Computed values

PBEsol run on Co2Ni3Al3 (P4/mmm) finished: volume of the unit cell = 89.94 Å³, number of formula units Z = 1, volume per atom = 11.24 Å³
B3LYP run on Bi2Si2O7 (C2/m) finished: unit cell volume (Z = 2) = 314.6 Å³, volume per atom = 14.30 Å³
HSE06 run on PuIn3 (Pm-3m, no. 221) (remark: not the ground state) finished: unit cell volume = 100.6 Å³, number of atoms in the cell = 4
PBEsol run on strontium mononitride (SrN) (C2/m, no. 12) finished: unit cell volume (Z = 8) = 331.5 Å³